Calculated properties

Task: estimate the r²SCAN result for Mn2WAl (P4/mmm).
Answer: worst-axis ρ0λ 20.7 ×10⁻¹⁶ Ω m²

Task: estimate the r²SCAN result for Ba2CuScO4 (P4/mmm) (at T = 300 K).
Answer: κL 4.1 W/(m·K), monoisotopic lattice thermal conductivity 4.1 W/(m·K), polycrystalline lattice thermal conductivity (100 nm grain size) 3.1 W/(m·K), thermal diffusivity of the lattice 2.0 mm²/s, volumetric heat capacity at constant volume 2.07 MJ/(m³ K) and Cv-weighted anharmonic phonon linewidth as % of frequency 3.8

Task: estimate the r²SCAN result for WCoB (Pnma).
Answer: ħω_p 1.87 eV, square root of the mean-square Fermi velocity 2.70 ×10⁵ m/s, product of resistivity and mean free path 40.1 ×10⁻¹⁶ Ω m², ħω_p,min 1.56 eV, largest intraband plasma frequency 2.28 eV and resistivity–mean free path product along the best axis 28.3 ×10⁻¹⁶ Ω m²

Q: What does MACE-MPA-0 (machine-learned potential) give for Mg_i^0 in BaMg11Zn (C2/m) (52-atom supercell, referenced to the pure elements)?
A: The formation energy is 1.2 eV.

Task: estimate the r²SCAN result for SrYCuS3 (P21/m).
Answer: εs 13

Task: estimate the r2SCAN+U result for Ba3CoRu2O9 (Cmcm) (remark: without LO-TO splitting).
Answer: highest phonon wavenumber at q = 0 (without LO–TO splitting) 736 cm^-1

Task: estimate the r2SCAN+rVV10 result for Ge34Te35Se31 glass (remark: a learned potential made the glass).
Answer: specific heat capacity in the harmonic approximation at 100 K 0.195 kJ/(kg K), specific heat capacity in the harmonic approximation at 150 K 0.227 kJ/(kg K), specific heat capacity in the harmonic approximation at 200 K 0.242 kJ/(kg K), specific heat capacity in the harmonic approximation at 250 K 0.250 kJ/(kg K), specific heat capacity in the harmonic approximation at 300 K 0.254 kJ/(kg K) and specific heat capacity in the harmonic approximation at 400 K 0.259 kJ/(kg K)

Task: estimate the r2SCAN+rVV10 result for NpSbSe4 (C2/m).
Answer: magnetic moment per atom 0.0 μ_B/atom

Task: estimate the r²SCAN result for Lu2Sn2O7 (C2/m).
Answer: average volume per atom 15 Å3/atom

Q: What does r²SCAN give for La2ScPd4Si3 (P-4m2)?
A: The worst-axis ρ0λ is 31.8 ×10⁻¹⁶ Ω m².

Task: estimate the r2SCAN+rVV10 result for Fm-3m ZrO2(111), distorted by relaxation, on Fm-3m Pt(111), which rearranged (remark: it rests on a soft mode; an idealized interface; this method failed its lab check).
Answer: inverse interface capacitance (electronic and ionic response) 0.8 m²/F and added EOT (electronic + ionic response) 0.3 Å

Q: What does optPBE-vdW give for NbSiSe (P4/nmm)?
A: The mean density of states in a window of roughly ±0.4 eV centred on EF is 0.456 states/eV per atom.